crystal & symmetry & case & functional & remark & result \\
\hline
Sr2TeSe2 & I4/mmm, #139 & under 3 GPa & AM05 & - & cell volume per atom 28 Å^3/atom \\
Mn4NiPt5 & Pmmm, #47 & - & r2SCAN+SOC & - & magnetocrystalline anisotropy constant 3.89 MJ/m³; magnetocrystalline energy 0.70 meV per magnetic atom \\
stibnite Sb2S3 & - & Sn replacing Sb (Sn_{Sb}), on the 4c site with fractional coordinates (0.35, 0.25, 0.96) & r2SCAN+rVV10 with HSE06 band edges & further charges may be stable & zero-phonon energy for electron capture at a centre of charge 0 1.27 eV; reorganization energy for electron capture by the q = 0 defect 0.48 eV; average phonon energy for electron capture in charge state 0 24 meV; lower limit of the Huang-Rhys parameter for electron capture at q = 0 19.8; classical CC-diagram barrier to nonradiative electron trapping by a defect of charge 0 0.33 eV; peak photon energy emitted if electron capture by the 0 charge state is radiative 0.79 eV \\
La2GaTe & P4/mmm & - & r2SCAN+rVV10 & - & ε2 at 3 eV excluding the intraband (Drude) term 6.3; ε2 at 5 eV excluding the intraband (Drude) term 7.8 \\